H4Hg2N2BrCl (Pmm2, #25), +2.4% equibiaxial strain in (001) | PBEsol | cell volume per atom: 15.8 Å3/atom
magnesium manganese scandium sulfide Mg2Mn3ScS8 (C2/m, #12) | r2SCAN | manganese 3d density of states at the Fermi energy per eV per manganese atom: 0.29 | scandium 3d density of states at the Fermi energy per eV per scandium atom: 0.055 | sulfur 3p density of states at the Fermi energy per eV per sulfur atom: 0.19